Formula; Symmetry; Functional; Result
In3Cu2PdMg3; P-62m; r2SCAN; "electrons per atom (filled shells, Pd 4d) 9.6; band centre from the Fermi level (filled shells, Pd 4d) -3.53 eV; electrons per atom (filled shells, Cu 3d) 9.8; band centre from the Fermi level (filled shells, Cu 3d) -3.21 eV; electrons per atom (filled shells, In 5s) 1.4; band centre from the Fermi level (filled shells, In 5s) -5.71 eV"
Cr2MoV; P4/mmm; r2SCAN; "electrons per atom (filled shells, V 3d) 3.8; band centre from the Fermi level (filled shells, V 3d) -1.60 eV; electrons per atom (filled shells, Mo 4d) 5.3; band centre from the Fermi level (filled shells, Mo 4d) -2.62 eV; electrons per atom (filled shells, Cr 3d) 5.2; band centre from the Fermi level (filled shells, Cr 3d) -1.80 eV"
NaCuZrTeSe2; Cmcm; r2SCAN; "electrons per atom (filled shells, Cu 3d) 9.7; band centre from the Fermi level (filled shells, Cu 3d) -3.17 eV; electrons per atom (filled shells, Zr 4d) 2.8; electrons per atom (filled shells, Te 5s) 1.8; band centre from the Fermi level (filled shells, Te 5s) -11.89 eV; electrons per atom (filled shells, Te 5p) 4.7"
Bi2Pd8As; P4/mmm; r2SCAN; "electrons per atom (filled shells, As 4s) 1.6; band centre from the Fermi level (filled shells, As 4s) -12.31 eV; electrons per atom (filled shells, As 4p) 3.4; band centre from the Fermi level (filled shells, As 4p) -5.07 eV"
Ba2AgTeO6; Fm-3m; r2SCAN; "electrons per atom (filled shells, Te 5p) 1.2; band centre from the Fermi level (filled shells, Te 5p) -5.56 eV; electrons per atom (filled shells, O 2p) 5.2; band centre from the Fermi level (filled shells, O 2p) -2.40 eV"
InRhBa3; C2/m; r2SCAN; "electrons per atom (filled shells, In 5p) 2.9; band centre from the Fermi level (filled shells, In 5p) -1.10 eV"
CaIrBi2; P4/nmm; r²SCAN+rVV10; "electrons per atom (filled shells, Ir 5d) 8.2; band centre from the Fermi level (filled shells, Ir 5d) -2.83 eV; electrons per atom (filled shells, Bi 6s) 1.8; band centre from the Fermi level (filled shells, Bi 6s) -11.29 eV; electrons per atom (filled shells, Bi 6p) 3.6; band centre from the Fermi level (filled shells, Bi 6p) -3.20 eV"
Co3Ta2P; P6_3/mmc; r2SCAN; "electrons per atom (filled shells, Ta 5d) 4.1; band centre from the Fermi level (filled shells, Ta 5d) -3.01 eV; electrons per atom (filled shells, Co 3d) 7.9; band centre from the Fermi level (filled shells, Co 3d) -2.26 eV; electrons per atom (filled shells, P 3p) 3.7; band centre from the Fermi level (filled shells, P 3p) -5.92 eV"
C3H7NO7Zn; P212121; r²SCAN+rVV10; "electrons per atom (filled shells, C 2p) 1.9; band centre from the valence band top (filled shells, C 2p) -6.18 eV; electrons per atom (filled shells, O 2p) 4.7; band centre from the valence band top (filled shells, O 2p) -3.51 eV"
Mn2Ca4O7; Cmce; r²SCAN+U; "electrons per atom (filled shells, Mn 3d) 5.0; band centre from the valence band top (filled shells, Mn 3d) -3.53 eV; electrons per atom (filled shells, O 2p) 5.3; band centre from the valence band top (filled shells, O 2p) -2.77 eV"
Nb2CoIrSn2; Pm; r2SCAN; "electrons per atom (filled shells, Sn 5s) 1.3; band centre from the valence band top (filled shells, Sn 5s) -7.77 eV; electrons per atom (filled shells, Sn 5p) 2.9; band centre from the valence band top (filled shells, Sn 5p) -2.75 eV"
Ca2Ni; C2/m; r²SCAN+rVV10; "electrons per atom (filled shells, Ni 3d) 9.2; band centre from the Fermi level (filled shells, Ni 3d) -1.47 eV"